r²SCAN run on C2H2BNF4 (P21) finished: r²SCAN bandgap excluding SOC = 6.45 eV
r²SCAN run on C18H48GeSi4 (R3) finished: r²SCAN bandgap excluding SOC = 5.07 eV
r²SCAN run on BaZn3(CO3)4 (R32) finished: r²SCAN bandgap excluding SOC = 4.52 eV
r²SCAN run on RbCu2Br2Cl (Cmcm) finished: r²SCAN bandgap excluding SOC = 2.18 eV